First-principles data

LiMgBO₃ (No. 174) / r2SCAN+U / magnetic moment 0.00 μB per formula unit
La₂BiO₂ (lanthanum bismuth oxide) (No. 72) / r2SCAN / net magnetic moment 0.00 μB per formula unit
Co₁₆Si₁₅P (No. 146) / r2SCAN / magnetic moment per formula unit 0.00 μB
BaMn₂P₂ (barium manganese phosphide) (No. 164) / LDA (remark: other calculations of this phase find no net moment) / net magnetic moment 2.86 μB per formula unit
Li₂NiSi (lithium nickel silicide) (No. 216) / PBEsol / total spin moment 0.00 μB per formula unit
GdPdIn (P-62m) / PBEsol+SOC / magnetic moment 7.09 μB per formula unit
Hf₂HgB₂Te (No. 164) / r2SCAN+rVV10 / net magnetic moment 0.00 μB per formula unit
CaIrO3 (Cmcm) / optB86b-vdW (remark: in its own antiferromagnetic order) / net moment 0.00 μB/formula unit
Tl₂SeO₃ (No. 12) / r2SCAN+rVV10 / magnetic moment per formula unit 0.00 μB
Cr2Ti2O7 (C2/m) / r2SCAN+U / magnetic moment per formula unit 0.00 μB
Li₉Mg₂CoO₃ (lithium magnesium cobalt oxide) (No. 164) / r2SCAN (remark: doubtful: the run may have ended in a false, metastable or unconverged electronic or spin state) / total spin moment 0.49 μB per formula unit
RbKV₂F₁₀ (rubidium potassium vanadium fluoride) (No. 26) / PBE+U / magnetic moment per formula unit 0.00 μB
Y₃AlBr₃ (yttrium aluminum bromide) (No. 221) / r2SCAN+rVV10 / net moment 0.00 μB/formula unit
Ho₄OsTe (holmium osmium telluride) (No. 11) / r2SCAN+rVV10 (remark: 4f moments left out) / magnetic moment per formula unit 0.00 μB
InCr(BO₃)₂ (No. 148) / r2SCAN (remark: the magnetic order is undecided) / total magnetic moment 3.0 μB/formula unit
α-WO₃ (No. 130) / r2SCAN+D4 / net magnetic moment 0.00 μB per formula unit
L21 MnRh₂Ti / optB86b-vdW / net moment 4.79 μB/formula unit
CoTi4Se8 (C2/m) / r2SCAN (remark: the magnetic order is undecided) / total spin moment 1.44 μB/formula unit
Ti-Ag compound TiAg₈ (No. 139) / PBEsol (remark: another spin order may be lower) / total spin moment 1.27 μB/formula unit
SrMg2O3 (Cmc21) / r2SCAN / magnetic moment 0.00 μB per formula unit
Y-Hf-W-Re compound Y₂Hf₄W₉Re₃ (No. 12) / PBE / net magnetic moment 0.00 μB per formula unit
CaCo₄As₂ (calcium cobalt arsenide) (No. 136) / PBEsol / total magnetic moment 1.06 μB per formula unit
Eu-Ga-Pb compound EuGaPb (No. 194) / r2SCAN (remark: another spin order may be lower) / magnetic moment per formula unit 6.99 μB
YPtAs (yttrium platinum arsenide) (No. 194) / r2SCAN+rVV10 / net magnetic moment 0.00 μB per formula unit